DFT results

According to r²SCAN, Ca3TeO6 (R-3) (at 300 K) has a median mean free path of heat-carrying phonons of 26 nm, a median speed of heat-carrying phonons of 3.6 km s⁻¹ and a thermal-conductivity-weighted median phonon lifetime of 7.0 ps.
According to r²SCAN, Y3Rh2Ir (P-3m1) has a worst-axis ρ_0λ of 18.6 ×10⁻¹⁶ Ω m².
At the r2SCAN, from the optical spectrum level, Al8Si (I4/mmm) shows a plasma frequency of the Drude term of 10.84 eV.
At the r²SCAN level, the ordered Rb0.5K0.5Cl(10-17) surface (R-3m) shows a surface formation energy of 0.23 J/m².
According to r2SCAN+rVV10 shifted to the HSE06 gap, CsMgSbCl6 (P312) has a direct absorption edge (α = 1 μm⁻¹) of 4.44 eV, a calculated absorption onset energy minus bandgap of 0.09 eV, a direct absorption edge (α = 10 μm⁻¹) of 4.46 eV, a direct absorption coefficient at 589 nm of 0.00 per μm and an ideal PCE at 0.5 μm absorber thickness (direct transitions only) of 0.0 %.
At the r2SCAN shifted to the HSE06 gap level, NbO2 (I41/a) shows an ordinary-ray index of refraction at a wavelength of 589 nm of 3.49 and a refractive index n in the crystallographic c direction at λ = 589 nm of 3.67.
At the r2SCAN+rVV10 level, LiGa4AlTe8 (P-42m) shows a Te 5p electron count per atom (filled states) of 4.3 and a mean energy of the filled tellurium 5p states measured from the valence band edge of -2.55 eV.
According to r2SCAN+rVV10, K2Pd3Se4 (Fddd) (calculated at 300 K) has a median group velocity v_g of the heat carriers in the direction of maximum thermal conductivity of 1.2 km s⁻¹ and a median heat-carrier lifetime in the most thermally conductive direction of 6.6 ps.